First-principles data

## In2SnSe (space group I-42d, tetragonal), temp. 300 K
r2SCAN+rVV10 results
50% quantile of the κL-weighted phonon frequency distribution for a 100 nm grain size: 36 1/cm
90% quantile of the κL-weighted phonon frequency distribution for a 100 nm grain size: 90 1/cm

## Al2Sn(BO3)2F2 (space group I41/amd, tetragonal), temp. 600 K
r²SCAN results
50% quantile of the κL-weighted phonon frequency distribution for a 100 nm grain size: 69 1/cm
90% quantile of the κL-weighted phonon frequency distribution for a 100 nm grain size: 314 1/cm

## K2PtAs2 (space group Cmcm, orthorhombic), temp. 300 K
r2SCAN+rVV10 results
50% quantile of the κL-weighted phonon frequency distribution for a 100 nm grain size: 32 1/cm
90% quantile of the κL-weighted phonon frequency distribution for a 100 nm grain size: 107 1/cm

## Sr4Se3S (space group R-3m, rhombohedral), temp. 300 K
r2SCAN+rVV10 results
50% quantile of the κL-weighted phonon frequency distribution for a 100 nm grain size: 79 1/cm
90% quantile of the κL-weighted phonon frequency distribution for a 100 nm grain size: 124 1/cm

## manganese orthovanadate (Mn3V2O8) (space group Cmce, orthorhombic), temp. 300 K
r2SCAN+U results
50% quantile of the κL-weighted phonon frequency distribution for a 100 nm grain size: 72 1/cm
90% quantile of the κL-weighted phonon frequency distribution for a 100 nm grain size: 187 1/cm

## helvine (Be3Mn4Si3O12S), temp. 600 K
r2SCAN+U results
50% quantile of the κL-weighted phonon frequency distribution for a 100 nm grain size: 69 1/cm
90% quantile of the κL-weighted phonon frequency distribution for a 100 nm grain size: 188 1/cm

## AgAuGa2Te4 (space group I-4, tetragonal), temp. 300 K
r2SCAN+rVV10 results
50% quantile of the κL-weighted phonon frequency distribution for a 100 nm grain size: 38 1/cm
90% quantile of the κL-weighted phonon frequency distribution for a 100 nm grain size: 83 1/cm

## MgHf2O5 (space group Cmcm), at 300 K
r²SCAN results
50% quantile of the κL-weighted phonon frequency distribution for a 100 nm grain size: 79 1/cm
90% quantile of the κL-weighted phonon frequency distribution for a 100 nm grain size: 278 1/cm

## SrTi(BO3)2 (space group R-3), at 600 K
r²SCAN results
50% quantile of the κL-weighted phonon frequency distribution for a 100 nm grain size: 84 1/cm
90% quantile of the κL-weighted phonon frequency distribution for a 100 nm grain size: 374 1/cm

## barium pyrovanadate (Ba2V2O7) (space group P-1, triclinic), temp. 300 K
r²SCAN results
50% quantile of the κL-weighted phonon frequency distribution for a 100 nm grain size: 42 1/cm
90% quantile of the κL-weighted phonon frequency distribution for a 100 nm grain size: 103 1/cm

## AgZn2AlS4 (space group I-42m), at 600 K
r²SCAN results
50% quantile of the κL-weighted phonon frequency distribution for a 100 nm grain size: 46 1/cm
90% quantile of the κL-weighted phonon frequency distribution for a 100 nm grain size: 125 1/cm

## YCuSe2 (space group P3m1, trigonal), temp. 300 K
r²SCAN results
50% quantile of the κL-weighted phonon frequency distribution for a 100 nm grain size: 45 1/cm
90% quantile of the κL-weighted phonon frequency distribution for a 100 nm grain size: 93 1/cm

## SrGa2Te4 (space group Cccm), at 600 K
r2SCAN+rVV10 results
50% quantile of the κL-weighted phonon frequency distribution for a 100 nm grain size: 36 1/cm
90% quantile of the κL-weighted phonon frequency distribution for a 100 nm grain size: 97 1/cm

## MgAl2Se4 (space group I-42m, tetragonal), temp. 600 K
r2SCAN+rVV10 results
50% quantile of the κL-weighted phonon frequency distribution for a 100 nm grain size: 64 1/cm
90% quantile of the κL-weighted phonon frequency distribution for a 100 nm grain size: 118 1/cm

## SrBe2N2 (space group I4/mcm), at 300 K
r²SCAN results
50% quantile of the κL-weighted phonon frequency distribution for a 100 nm grain size: 293 1/cm
90% quantile of the κL-weighted phonon frequency distribution for a 100 nm grain size: 570 1/cm

## Hf3Ni3As4 (space group I-43d, cubic), temp. 300 K
r²SCAN results
50% quantile of the κL-weighted phonon frequency distribution for a 100 nm grain size: 50 1/cm
90% quantile of the κL-weighted phonon frequency distribution for a 100 nm grain size: 165 1/cm

## aluminum selenate (Al2(SeO4)3) (space group R-3, rhombohedral), temp. 600 K
r²SCAN results
50% quantile of the κL-weighted phonon frequency distribution for a 100 nm grain size: 59 1/cm
90% quantile of the κL-weighted phonon frequency distribution for a 100 nm grain size: 332 1/cm

## NiPdO3 (space group R-3, rhombohedral), temp. 600 K
r2SCAN+U results
50% quantile of the κL-weighted phonon frequency distribution for a 100 nm grain size: 107 1/cm
90% quantile of the κL-weighted phonon frequency distribution for a 100 nm grain size: 212 1/cm

## GaCr5Se8 (space group F-43m, cubic), temp. 600 K
r²SCAN results
50% quantile of the κL-weighted phonon frequency distribution for a 100 nm grain size: 54 1/cm
90% quantile of the κL-weighted phonon frequency distribution for a 100 nm grain size: 120 1/cm

## TaVO4 (space group P2/c, monoclinic), temp. 600 K
r2SCAN+U results
50% quantile of the κL-weighted phonon frequency distribution for a 100 nm grain size: 93 1/cm
90% quantile of the κL-weighted phonon frequency distribution for a 100 nm grain size: 338 1/cm

## BaSr5S6 (space group C2/m), at 300 K
r2SCAN+rVV10 results
50% quantile of the κL-weighted phonon frequency distribution for a 100 nm grain size: 70 1/cm
90% quantile of the κL-weighted phonon frequency distribution for a 100 nm grain size: 142 1/cm

## cobalt(II) orthosilicate (Co2SiO4) (space group Pnma, orthorhombic), temp. 300 K
r2SCAN+U results
50% quantile of the κL-weighted phonon frequency distribution for a 100 nm grain size: 91 1/cm
90% quantile of the κL-weighted phonon frequency distribution for a 100 nm grain size: 217 1/cm

## Rb4ZnSb2 (space group R-3m), at 300 K
r2SCAN+rVV10 results
50% quantile of the κL-weighted phonon frequency distribution for a 100 nm grain size: 26 1/cm
90% quantile of the κL-weighted phonon frequency distribution for a 100 nm grain size: 58 1/cm

## RhSiTe3 (space group R-3, rhombohedral), temp. 300 K
r2SCAN+rVV10 results
50% quantile of the κL-weighted phonon frequency distribution for a 100 nm grain size: 54 1/cm
90% quantile of the κL-weighted phonon frequency distribution for a 100 nm grain size: 93 1/cm